Q: What does r2SCAN+rVV10 give for FrAu3S2 [P-3m1]?
A: The hole mass (in the ab plane) is 0.51 m_e and the hole mass (along c) is 1.6 m_e.

Q: What does r²SCAN give for KYCu2O4 [P4/mmm]?
A: The rms displacement at 298 K (O, c) is 0.103 Å and the rms displacement at 298 K (O, perpendicular to c) is 0.073 Å.

Task: estimate the N12 result for BeS2 [Pa-3].
Answer: volume 13.6 Å³ per atom

Q: What does r²SCAN give for Ca2CoIr3Ga4 [P-4m2]?
A: The elastic constant (C11) is 146 GPa, the elastic constant (C12) is 77.3 GPa, the elastic constant (C13) is 115 GPa, the elastic constant (C33) is 156 GPa, the elastic constant (C44) is 31.8 GPa and the elastic constant (C66) is 29.3 GPa.